formula & symmetry & case & theory & result \\
\hline
SrPd2GaGe & P4/nmm & - & r2SCAN & strontium electric field gradient (V_zz) 1.34 ×10²¹ V/m²; asymmetry parameter η of the Sr EFG tensor 0.00; magnitude of the Sr quadrupole coupling constant 9.90 MHz; highest zero-field quadrupole resonance frequency of the Sr nuclei 1.65 MHz; gallium electric field gradient (V_zz) -2.84 ×10²¹ V/m²; asymmetry parameter η of the Ga EFG tensor 0.00 \\
Mn3PtO8 & R-3m & - & r2SCAN+U+rVV10 & upper limit of the phonon spectrum 663 cm^-1; ω_LO,max at Γ 656 cm^-1; first moment of the normalized phonon density of states 433 cm^-1; equivalent Debye temperature for the first phonon frequency moment 830 K; largest phonon band gap 0 cm^-1; E_ZPE 80.5 meV/atom \\
Sr2PH & P2_1/c & - & r2SCAN & energy above hull (E_hull) 0.0 meV/atom; E_coh per atom 3.39 eV per atom; density ρ 3.46 g/cm3 \\
Bi2CuInSe5 & Cmc21 & - & r2SCAN+rVV10 & calculated minimum direct band gap with spin-orbit coupling 0.15 eV \\
Ibam Ba2ZnBi2(010) on I-42d CuInS2(101) & - & - & r2SCAN+rVV10 & W_sep 0.917 J m-2; minimum atom–atom distance between film and substrate 2.63 Å; interfacial dipole energy -2.39 eV \\
ordered Cs0.5K0.5CaSb & P4mm & at 300 kelvin & r2SCAN+rVV10 & κ_L 1.0 W/m-K; phonon thermal conductivity of the isotopically pure crystal 1.0 W/m-K; phonon thermal conductivity for a grain size of 100 nm 0.81 W/m-K; thermal diffusivity due to phonons 1.0 mm²/s; C_V per unit volume 0.99 MJ/(m³ K); heat-capacity-weighted anharmonic phonon linewidth as a percentage of frequency 3.6 \\
MnFe3B4 & Cm & - & PBEsol & density of electronic states g(E) within roughly 0.4 eV on either side of the Fermi level 0.654 states/eV per atom; degree of spin polarisation around E_F -37.13 %; largest on-site spin moment 1.647 μ_B; total-energy difference E − E(ordered Pmm2) -3.389 meV/atom \\
Sc2Te & Pnma & - & r2SCAN & average net Bader charge per Sc atom 0.95 e; average net Bader charge per Te atom -1.81 e \\
Cs2TlInCl4 & P2/m & - & r2SCAN+rVV10 & calculated smallest direct gap 3.14 eV; calculated electronic band gap E_g with SOC included 2.86 eV \\
HfTa2Fe9 & R-3m & - & r2SCAN with spin–orbit coupling & local orbital moment on Hf for spin quantisation along the c axis -0.025 μ_B; local orbital moment on Ta for spin quantisation along the c axis -0.037 μ_B \\
ordered TaW0.5Mo0.5 & P4/mmm & - & r2SCAN & calculated E_gap 0.00 eV \\
BaInNpO6 & P-31c & - & r2SCAN & Ba 5p electron count per atom (filled states) 5.9; normalized first moment of the occupied Ba 5p projected density of states about the VBM -10.04 eV; In 5s electron count per atom (filled states) 0.5; normalized first moment of the occupied In 5s projected density of states about the VBM -5.06 eV; In 5p electron count per atom (filled states) 0.7; normalized first moment of the occupied In 5p projected density of states about the VBM -2.97 eV \\
Cs2PbZn2Te4 & C2/m & - & r2SCAN+rVV10 & energy above hull (E_hull) 13 meV/atom; E_coh per atom 2.83 eV per atom; density ρ 5.72 g/cm3; formation energy with SOC -0.798 eV per atom \\
Li3InU3Se8 & R-3m & - & r2SCAN & N(E_F) 0.24 per eV per atom \\
MgZrN2 & Pnma & at 600 kelvin & r2SCAN & cubic anharmonic force as a percentage of the harmonic force at classical thermal displacements 19; four-phonon share of heat-carrying phonon scattering in per cent 6; tunnelling contribution as a percentage of thermal conductivity 5 \\
Ga5AlN3As3 & P31m & (10-10)-oriented surface, 10.7 Å thin film & PBEsol & valence band maximum below the vacuum level 4.45 eV \\